Simulation summary

Q: What does r²SCAN give for BaSe (R3m)?
A: The volume of the unit cell (hexagonal axes) is 439.7 Å³ and the number of formula units Z is 6.

Task: estimate the r²SCAN+D4 result for RbK2Cu3AsP (R3m).
Answer: volume of the unit cell (hexagonal axes, 24 atoms) 575.3 Å³ and volume per atom 23.97 Å³

Q: What does r²SCAN give for Ca3Sc (P4/nmm)?
A: The volume of the unit cell (24 atoms) is 915.8 Å³.

Task: estimate the r²SCAN result for Sc3InGa2Al4P10 (C2).
Answer: volume of the unit cell 900.7 Å³, number of formula units Z 2 and volume per atom 22.52 Å³